Computed values

With PET-OMat-S (machine-learned potential), we obtain for monoclinic AgCdGaSe₃ (No. 9) a conventional cell volume of 653.2 Å³ and a number of formula units Z of 4.
Calculations on cubic AuInAl (No. 216) with PBE yield a conventional cell volume (Z = 4) of 258.8 Å³ and a volume per atom of 21.56 Å³.
With r2SCAN+SOC, we obtain for tetragonal HgZn₈ (No. 139) a conventional cell volume (Z = 2) of 274.6 Å³ and a volume per atom of 15.25 Å³.
With vdW-DF2, we obtain for cubic LiAgGa₂ (No. 225) a conventional cell volume (Z = 4) of 316.3 Å³ and a volume per atom of 19.77 Å³.
Calculations on Lu2Mn3NiGe4 (C222) with HSE06 (remark: doubtful) yield a conventional cell volume of 355.2 Å³ and a number of atoms in the cell of 20.
With r2SCAN, we obtain for monoclinic Ag₈Cu₈Hg₇NiGe₈S₃₂ (No. 5) a conventional cell volume of 2707 Å³ and a number of atoms in the cell of 128.
With HSE06, we obtain for orthorhombic NaRaAgAs₂ (No. 22) a conventional cell volume (20 atoms) of 514.0 Å³ and a volume per atom of 25.70 Å³.
Calculations on double perovskite Cs2AgInBr6 (Fm-3m) with PBE+D3(BJ) yield a conventional cell volume (40 atoms) of 1355 Å³ and a volume per atom of 33.88 Å³.
With LDA, we obtain for GaAl4Sb5 (I-4) a conventional cell volume (20 atoms) of 572.1 Å³ and a volume per atom of 28.61 Å³.
With PBEsol, we obtain for trigonal LiZrS₂ (No. 164) a conventional cell volume of 68.24 Å³, a number of atoms in the cell of 4 and a volume per atom of 17.06 Å³.
Calculations on Ba2SrSi (Pnma) with r2SCAN yield a conventional cell volume of 705.0 Å³ and a number of atoms in the cell of 16.
With r2SCAN, we obtain for ZrTi3Sb2 (I4mm) a conventional cell volume (12 atoms) of 237.7 Å³.